Computed values

Q: What does r2SCAN+rVV10 give for zinc germanium dinitride (ZnGeN2) (P-6m2)?
A: The conventional cell volume (4 atoms) is 50.64 Å³.

Task: estimate the mBEEF result for Pd2Ga (I4/mcm).
Answer: volume of the unit cell (12 atoms) 177.9 Å³ and volume per atom 14.83 Å³

Task: estimate the MACE-MPA-0+D3(BJ) (machine-learned potential) result for Li2AsTaO6 (R3).
Answer: unit cell volume (hexagonal axes) 311.2 Å³ and number of formula units Z 3

Task: estimate the GGA-PBEsol result for Ti2CN (P4/mmm).
Answer: unit cell volume (Z = 1) 38.27 Å³